triclinic Hf2ON2 (P1) by r2SCAN meta-GGA => energy above the convex hull 2 meV/atom, cohesive energy per atom 7.49 eV atom⁻¹, density ρ 10.49 g/cc, E_form (SOC) -2.461 eV atom⁻¹
orthorhombic ZnAu2Ca2 (Immm) by r2SCAN meta-GGA => C44 20.1 GPa, C55 23.8 GPa, C66 38.6 GPa
CuSCN (P63mc), F on S's site, in equilibrium with the phases into which the crystal would decompose by r²SCAN with HSE06 band edges (remark: further charges may be stable) => E_form at the VBM (q = 0) 0.65 eV, E_form at the VBM (q = -1) 1.87 eV
rhombohedral ordered IrSbSe0.75S0.25 (R3) by optB88-vdW (remark: doubtful: it includes the strain energy of another functional's geometry) => ΔEf -0.4 eV atom⁻¹
orthorhombic PbB5O7F3 (Cmc21) by r2SCAN meta-GGA => phonon contribution to the Helmholtz free energy (T = 50 K) 112 meV/atom, phonon contribution to the Helmholtz free energy (T = 100 K) 111 meV/atom, phonon contribution to the Helmholtz free energy (T = 200 K) 103 meV/atom, phonon contribution to the Helmholtz free energy (T = 298 K) 90 meV/atom, phonon contribution to the Helmholtz free energy (T = 600 K) 24 meV/atom, phonon contribution to the Helmholtz free energy (T = 1000 K) -112 meV/atom
rhombohedral KRb2SbF6 (R3) by r2SCAN meta-GGA => mean Bader charge on rubidium atoms 0.90 e, mean Bader charge on potassium atoms 0.90 e, mean Bader charge on antimony atoms 2.21 e, mean Bader charge on fluorine atoms -0.82 e
Rh3GeB (P4/mbm) by r2SCAN meta-GGA => Rh 4d partial density of states at the Fermi level per eV per Rh atom 0.27, Ge 4s partial density of states at the Fermi level per eV per Ge atom 0.002, Ge 4p partial density of states at the Fermi level per eV per Ge atom 0.039, B 2p partial density of states at the Fermi level per eV per B atom 0.017
orthorhombic Mo3Lu2O12 (Pbcn) by HSE06 hybrid DFT => calculated smallest valence-to-conduction band separation at the same k-point 5.55 eV
Sr2FeSnO6 (P4/mmm) by r²SCAN+U => daylight transmittance of a 10 nm film 81 %, width of the hyperbolic region 0.00 eV, average imaginary part of the interband relative permittivity (800–2500 nm) 2.4
IrSb3S6 (P21/m) by r²SCAN+rVV10 => mean Bader charge on iridium atoms 0.58 e, mean Bader charge on antimony atoms 1.24 e, mean Bader charge on sulfur atoms -0.71 e
Heusler InCu2Lu (Fm-3m), spin polarization neglected by r2SCAN meta-GGA => density ρ 10.12 g/cc, cohesive energy per atom 3.98 eV atom⁻¹, DOS at EF 0.326 per eV per atom
monoclinic ZnGaInO4 (P2/m), complex of Sn replacing Ga and Hf replacing In, ordered alloy phase by HSE06 hybrid DFT (remark: Hf_In–Sn_Ga(+2) can rearrange into a lower defect) => association energy (positive means attraction) for Fermi level at the valence band maximum -0.10 eV, association energy (positive means attraction) for Fermi level in the middle of the gap -0.10 eV, association energy (positive means attraction) for Fermi level at the conduction band minimum -0.10 eV, association energy (positive means attraction) for neutral defects -0.10 eV
rhombohedral Ta3LaSr3O12 (R3m) by HSE06 hybrid DFT => optical dielectric constant 4.28, n 2.07, birefringence δ 0.053, reflectivity below the band gap 0.121, electronic polarizability 31.1 Å³ per formula unit
Zr3C2Sb2 (R-3m), (0001) surface by r2SCAN meta-GGA (remark: on (0001), next to Sb) => energy barrier for dissociating gaseous H2O on the surface (r²SCAN) 2.23 eV, Ea(H2O* dissociation, r2SCAN) 2.33 eV, r²SCAN transition state energy for dissociative chemisorption of H2O 2.23 eV, H2O dissociated-state energy with the fragments next to each other (r2SCAN meta-GGA) 2.22 eV
monoclinic ZnPd6Sr2As (C2/m) by r2SCAN meta-GGA => real part of the dielectric function at 633 nm 3.1, imaginary part of the dielectric function at 633 nm 19
Sc6HO (P-31c) by r2SCAN meta-GGA (remark: the magnetic order is undecided) => maximum magnetic moment on an individual atom 0.20 μB, magnetization 0.00 T, absolute DOS spin polarization at EF 0.00 %, FM stabilisation energy against the most favourable competing order 0.0 meV per magnetic atom
orthorhombic ordered InSe0.25S0.75 (Pmn21), electrons by HSE06 with spin–orbit coupling => Seebeck coefficient α for a doping density of 1e+18/cm³ at 900 K -551 uV/K, Seebeck coefficient α for a doping density of 1e+19/cm³ at 900 K -354 uV/K, Seebeck coefficient α for a doping density of 1e+20/cm³ at 900 K -172 uV/K
tetragonal CuGaTe2(110) with a cubic GaSb(110) overlayer by r²SCAN+rVV10 => hole barrier from GaSb into CuGaTe2 0.15 eV
YSb3Te6 (P21/m) by HSE06 hybrid DFT => calculated smallest valence-to-conduction band separation at the same k-point 0.80 eV, calculated band gap with SOC 0.51 eV, calculated smallest same-k valence-to-conduction gap with SOC 0.66 eV
tetragonal In2Ba3O5Se (P4/mmm) by GGA-PBEsol => minimum optical phonon frequency ω_min at the Γ point (imaginary modes negative) 37.04 cm⁻¹
triclinic C12H16BrFN2Pd (P-1) by r²SCAN+rVV10 => electron effective mass along [010] 1.3 m₀, mn* at 8° to the bc-plane normal 4.8 m₀
Na4Be4As3P (Imm2) by HSE06 hybrid DFT => hole effective mass (harmonic mean over directions) 0.349 m₀, isotropic shear modulus μ (Hill approximation) 37.33 GPa, Hill-averaged Young's modulus 89.38 GPa, largest normal-mode wavenumber at the simulation cell's Brillouin-zone center 641.1 cm⁻¹, mixing energy relative to NaBeP and NaBeAs in the P63/mmc structure 3.492 meV/atom, isotropic Poisson ratio (VRH) 0.197
Fe2P-type Pt2Ge (P-62m) by PET-OMat-S (machine-learned potential) => ΔEf -0.3 eV atom⁻¹
tetragonal AgPd2Sc (P4/mmm) by GGA-PBEsol => N(E) within ~0.2 eV of EF 0.322 states/eV per atom, Fermi velocity averaged over the Fermi surface 2.560 10⁵ m/s, isotropic shear modulus μ (Hill approximation) 62.73 GPa, Hill-averaged Young's modulus 165.4 GPa, elastic tensor component C11 214.8 GPa, elastic tensor component C12 109.0 GPa
orthorhombic GeCl2F3I (Cmce) by rVV10 => average electron effective mass 0.83 m₀
rhombohedral B2Sc3N5 (R3m) by r2SCAN meta-GGA (remark: without LO-TO splitting) => maximum zone-center phonon frequency (no LO-TO splitting) 1148 cm⁻¹
TiO2(B) (C2/m), N replacing O, Wyckoff position 4i (0.26, 0, 0.15) by r²SCAN with HSE06 band edges => zero-phonon line energy E_ZPL for capture of an electron by the defect with charge 0 2.85 eV, structural relaxation energy after a defect of charge 0 captures an electron 1.06 eV, average phonon energy ⟨ħω⟩ for electron trapping at a defect of charge 0 69 meV, lower bound on the HR factor for electron capture at charge 0 15.3, emission peak energy for radiative electron capture in charge state 0 1.79 eV
Ag2ZnSnTeS3 (Cm), electrons by HSE06 with spin–orbit coupling => Seebeck coefficient α for a doping density of 1e+18/cm³ at 600 K -357 uV/K, Seebeck coefficient α for a doping density of 1e+19/cm³ at 600 K -174 uV/K, Seebeck coefficient α for a doping density of 1e+20/cm³ at 600 K -68 uV/K
trigonal Sn2NbSr3O9 (P-3m1) by GGA-PBEsol (remark: without LO-TO splitting) => maximum zone-center phonon frequency (no LO-TO splitting) 687 cm⁻¹
BaAg (Pnma), (100) surface, ending in Ag over Ba by r2SCAN meta-GGA => Δz of surface Ag (positive away from the slab center) -0.38 angstrom
WC contact on Ga2AsP(110) by r2SCAN meta-GGA => interfacial energy γ 2.19 J/m^2
triclinic P2TeO7 (P-1), temp. 600 K by r²SCAN+rVV10 => median mean free path Λ of thermal energy carriers 2.8 nm, κ-weighted median phonon speed 2.4 km s⁻¹, median lifetime of heat-carrying phonons 1.3 ps